{"formula": "NbGa2", "sg": "I41/amd", "xc": "r2SCAN", "energy above the convex hull [meV/atom]": 39, "crystal binding energy relative to isolated atoms [eV per atom]": 4.38, "electronic density of states at the Fermi level N(EF) [per eV per atom]": 0.34, "unrenormalized Sommerfeld coefficient γ0 [mJ/(mol K²)]": 2.37, "density [g cm⁻³]": 7.99}
{"formula": "Mn2Au3Al", "sg": "Cmmm, No. 65", "xc": "r2SCAN", "energy above the convex hull [meV/atom]": 22, "crystal binding energy relative to isolated atoms [eV per atom]": 3.74, "electronic density of states at the Fermi level N(EF) [per eV per atom]": 0.33, "unrenormalized Sommerfeld coefficient γ0 [mJ/(mol K²)]": 4.68, "density [g cm⁻³]": 12.36, "formation energy E_f calculated with spin–orbit coupling (SOC) [eV per atom]": -0.370}
{"formula": "NbRh2Cu", "sg": "Fm-3m, No. 225", "xc": "PBEsol+DMFT", "Sommerfeld coefficient [mJ/(mol K²)]": 3.176}
{"formula": "NbMo2Se4Te2", "sg": "P3m1, No. 156", "xc": "PBEsol+DMFT", "Sommerfeld coefficient [mJ/(mol K²)]": 9.693}
{"formula": "ordered W0.5Mo0.5N", "sg": "P-6m2, No. 187", "xc": "PBEsol+DMFT", "Sommerfeld coefficient [mJ/(mol K²)]": 2.812}
{"formula": "YCo2B6", "sg": "Immm, No. 71", "xc": "r²SCAN+DMFT at 600 K with a fixed double counting", "DMFT magnetic-ion character of the band-edge states (lesser of the two edge values, 0 if there is no gap or a broad band defines it) [%]": 0.00, "electronic heat capacity coefficient by DMFT [mJ/(mol K²)]": 6.03}
{"formula": "C9H6N12S4Zn4", "sg": "R3m", "xc": "r²SCAN+rVV10", "entropy of lattice vibrations at 50 K [J/(mol K)]": 70, "entropy of lattice vibrations at 100 K [J/(mol K)]": 196, "entropy of lattice vibrations at 200 K [J/(mol K)]": 410, "entropy of lattice vibrations at 298 K [J/(mol K)]": 578, "entropy of lattice vibrations at 600 K [J/(mol K)]": 966, "entropy of lattice vibrations at 1000 K [J/(mol K)]": 1326}
{"formula": "ZrMnGa2", "sg": "P4/mmm", "xc": "r2SCAN", "energy above the convex hull [meV/atom]": 55, "crystal binding energy relative to isolated atoms [eV per atom]": 4.10, "electronic density of states at the Fermi level N(EF) [per eV per atom]": 0.40, "unrenormalized Sommerfeld coefficient γ0 [mJ/(mol K²)]": 3.76, "density [g cm⁻³]": 7.03}